Simulation summary

Formula, Symmetry, Functional, Result
Ga2I4InNa, P2/m, r2SCAN + SOC, valence spin splitting 0.00 meV; valence spin splitting coefficient α 0.00 eV Å; conduction spin splitting 0.00 meV; conduction spin splitting coefficient α 0.00 eV Å
K3BiCd2O6, C2/m, r2SCAN + SOC, valence spin splitting 0.00 meV; valence spin splitting coefficient α 0.00 eV Å; conduction spin splitting 0.00 meV; conduction spin splitting coefficient α 0.00 eV Å
INaNiO6, P312, r2SCAN + SOC, valence spin splitting 52 meV; conduction spin splitting 10 meV
Br3Li13N10P4, Fm-3m, r2SCAN + SOC, valence spin splitting 0.00 meV; valence spin splitting coefficient α 0.00 eV Å; conduction spin splitting 0.00 meV; conduction spin splitting coefficient α 0.00 eV Å